{"compound": "GaAl3O6", "space_group": "P-1", "system": "Al vacancy, site 2i at 0.32 0.08 0.68, in the growth that favours it most", "method": "r²SCAN with HSE06 band edges", "formation energy for E_F in the middle of the band gap [eV]": 3.83}
{"compound": "monoclinic ordered AgAlTe1.5S0.5", "space_group": "C2, no. 5", "system": "Ag vacancy defect, in the growth regime where the defect forms most readily", "method": "r²SCAN+rVV10 with HSE06 band edges", "formation energy for E_F in the middle of the band gap [eV]": -0.06}
{"compound": "orthorhombic strontium trisulfide", "space_group": "Aea2, no. 41", "system": "H interstitial defect, in the growth regime where the defect forms most readily", "method": "r²SCAN+rVV10 with HSE06 band edges", "formation energy for E_F in the middle of the band gap [eV]": 0.56}
{"compound": "Cu2CdSnS4", "space_group": "Pmn21", "system": "Cd vacancy, in the growth that favours it most", "method": "r²SCAN with HSE06 band edges", "remark": "further charges may be stable", "formation energy for E_F in the middle of the band gap [eV]": 1.47}
{"compound": "monoclinic lanthanum diarsenide", "space_group": "Cc, no. 9", "system": "S substitutional on As, Wyckoff position 4a at (0.2, 0.38, 0.1), chemical potentials most favourable to the defect", "method": "r²SCAN with HSE06 band edges", "remark": "further charges may be stable", "formation energy for E_F in the middle of the band gap [eV]": 0.51}
{"compound": "wurtz-stannite Cu2MgSiS4", "system": "P substitutional on Si, in the growth regime where the defect forms most readily", "method": "r²SCAN with HSE06 band edges", "formation energy for E_F in the middle of the band gap [eV]": 2.17}
{"compound": "monoclinic Ag2P3", "space_group": "C2/m, no. 12", "system": "P vacancy defect, 8j site at (0.17, 0.38, 0.68), most favorable growth conditions for the defect", "method": "r²SCAN with HSE06 band edges", "formation energy for E_F in the middle of the band gap [eV]": 1.78}
{"compound": "monoclinic Li3Zn2SbO6", "space_group": "C2/m, no. 12", "system": "Co substitutional on Zn, in the growth regime where the defect forms most readily", "method": "r²SCAN with HSE06 band edges", "formation energy for E_F in the middle of the band gap [eV]": -0.06}
{"compound": "orthorhombic MgZn2S3", "space_group": "Imm2, no. 44", "system": "Fe substitutional on Mg, in the growth regime where the defect forms most readily", "method": "r²SCAN with HSE06 band edges", "formation energy for E_F in the middle of the band gap [eV]": 0.18}
{"compound": "C14H13N5O5", "space_group": "P-1", "system": "Cl on O's site, site 2i at 0.38 0.73 0.93, in equilibrium with the phases into which the crystal would decompose", "method": "r²SCAN+rVV10 with HSE06 band edges", "formation energy for E_F in the middle of the band gap [eV]": 1.10}
{"compound": "2H-tungsten(IV) telluride", "system": "I substitutional on Te, in the growth regime where the defect forms most readily", "method": "r²SCAN+rVV10 with HSE06 band edges", "remark": "further charges may be stable", "formation energy for E_F in the middle of the band gap [eV]": 2.01}
{"compound": "PdSe", "space_group": "P42/mbc", "system": "S on Se's site, site 8g at 0.4 0.9 0.25, in the growth that favours it most", "method": "r²SCAN with HSE06 band edges", "formation energy for E_F in the middle of the band gap [eV]": 0.05}
{"compound": "SnGeO4", "space_group": "I41md", "system": "Al on Ge's site, in the growth that favours it most", "method": "r²SCAN with HSE06 band edges", "remark": "further charges may be stable", "formation energy for E_F in the middle of the band gap [eV]": 0.86}
{"compound": "pyrite-type magnesium ditelluride", "space_group": "Pa-3, no. 205", "system": "N substitutional on Te, in the growth regime where the defect forms most readily", "method": "r²SCAN+rVV10 with HSE06 band edges", "formation energy for E_F in the middle of the band gap [eV]": 2.85}
{"compound": "CaCu2S2", "space_group": "P-3m1", "system": "Ca vacancy, in the growth that favours it most", "method": "r²SCAN with HSE06 band edges", "remark": "further charges may be stable", "formation energy for E_F in the middle of the band gap [eV]": -0.56}
{"compound": "4M-yttrium selenide fluoride", "system": "Zr substitutional on Y, Wyckoff site 2e at 0.54, 0.25, 0.37, growth conditions giving the lowest defect formation energy", "method": "r²SCAN with HSE06 band edges", "formation energy for E_F in the middle of the band gap [eV]": 0.11}
{"compound": "GaAlSb2", "space_group": "I-42d", "system": "Sb vacancy, in the growth that favours it most", "method": "r²SCAN+rVV10 with HSE06 band edges", "formation energy for E_F in the middle of the band gap [eV]": 2.83}
{"compound": "monoclinic Ba2Mg3F10", "space_group": "C2/m, no. 12", "system": "Ba vacancy defect, Wyckoff position 4i (0.11, 0, 0.72), at the chemical potential limit that most favours the defect", "method": "r²SCAN with HSE06 band edges", "remark": "further charges may be stable", "formation energy for E_F in the middle of the band gap [eV]": -2.28}
{"compound": "Rb2Pd3Se4", "space_group": "Fddd", "system": "Rb on Pd's site, site 8a at 0.12 0.12 0.12, in the growth that favours it most", "method": "r²SCAN+rVV10 with HSE06 band edges", "formation energy for E_F in the middle of the band gap [eV]": 2.50}
{"compound": "triclinic strontium metagermanate", "space_group": "P-1, no. 2", "system": "interstitial O, in the growth regime where the defect forms most readily", "method": "r²SCAN with HSE06 band edges", "formation energy for E_F in the middle of the band gap [eV]": 2.14}
{"compound": "trigonal lithium hexathiohypodiphosphate", "space_group": "P-3m1, no. 164", "system": "P vacancy defect, Wyckoff position 2d (1/3, 2/3, 0.82), most favorable growth conditions for the defect", "method": "r²SCAN with HSE06 band edges", "remark": "further charges may be stable", "formation energy for E_F in the middle of the band gap [eV]": 1.65}
{"compound": "BeCdSn2As4", "space_group": "I-4", "system": "Cd on Sn's site, site 2b at 0 0 0.5, in the growth that favours it most", "method": "r²SCAN+rVV10 with HSE06 band edges", "remark": "further charges may be stable", "formation energy for E_F in the middle of the band gap [eV]": 0.64}
{"compound": "orthorhombic magnesium orthogermanate", "space_group": "Pnma, no. 62", "system": "interstitial Ge, in the growth regime where the defect forms most readily", "method": "r²SCAN with HSE06 band edges", "formation energy for E_F in the middle of the band gap [eV]": 3.20}
{"compound": "monoclinic CaBi4O9", "space_group": "P2/c, no. 13", "system": "O vacancy defect, Wyckoff position 2f (0.5, 0.43, 0.25), chemical potentials set by the host's decomposition products", "method": "r²SCAN with HSE06 band edges", "remark": "further charges may be stable; From another starting structure this defect rearranged the whole cell, so a lower form exists, its energies are upper limits, and its levels may be wrong", "formation energy for E_F in the middle of the band gap [eV]": 0.62}